According to r2SCAN, Sc2GeTe [R-3m, #166] has a phonon mean free path at 50% cumulative lattice thermal conductivity at 300 K (BTE, r2SCAN) of 35.2 nm and a four-phonon contribution to the total scattering rate of heat-carrying phonons at 300 K (BTE, r2SCAN) of 5.7 %.

According to r2SCAN+rVV10, MgSb4Te7 [P-3m1, #164] has a phonon mean free path at 50% cumulative lattice thermal conductivity at 300 K (BTE, r2SCAN) of 10.9 nm, an average LTC at 300 K excluding isotope scattering, from r2SCAN Boltzmann transport calculations of 1.26 W/m·K, a four-phonon contribution to the total scattering rate of heat-carrying phonons at 300 K (BTE, r2SCAN) of 8.5 % and a lattice contribution to the thermal conductivity at 300 K, maximized over direction (Boltzmann equation, r2SCAN functional) of 1.67 W/m·K.